DFT results

crystal	symmetry	method	remark	result
HfS2	R-3m	r2SCAN+rVV10	-	net moment 0.00 μB/formula unit
Fe6BeAs	Fm-3m	DFT (r2SCAN)	-	net magnetic moment 15.42 μB per formula unit
LiSi2As3	Cmc2_1	DFT (r2SCAN)	-	net magnetic moment 0.00 μB/formula unit
Zr2MoIn	P4/mmm	DFT (r2SCAN)	-	magnetic moment 0.00 μB/formula unit
Ti2CrN3	Immm	DFT (LDA)	-	total spin moment 1.95 μB per formula unit
NaCrP2O7	P21/c	r2SCAN+U	-	total spin moment per formula unit 0.00 μB
full-Heusler LuNi2Sn	-	DFT (r2SCAN)	-	net magnetic moment 0.00 μB per formula unit
Ta3Si5P	C2	DFT (r2SCAN)	-	total magnetic moment per formula unit 0.00 μB
PdAuF5	P-1	DFT (r2SCAN)	-	total spin moment per formula unit 0.00 μB
SrIr2Sn2	P4/nmm	DFT (LDA)	-	magnetic moment 0.00 μB/formula unit
Pd7Pt3	C2/m	DFT (r2SCAN)	-	net moment 3.64 μB per formula unit
Ca3Ti2O7	Pnma	DFT (r2SCAN)	-	net moment 0.00 μB/formula unit
ScTaFeCo	P4mm	DFT (PBE)	other calculations of this phase find no net moment	net magnetic moment 1.06 μB/formula unit
Co2AgAl4	R3m	WC	another spin order may be lower	net magnetic moment per formula unit 1.42 μB
Cu7Ga8Se16	P-4	r2SCAN+rVV10	-	magnetic moment per formula unit 0.00 μB
PdHf18Sn5O48	C2	B3LYP	-	net moment per formula unit 0.00 μB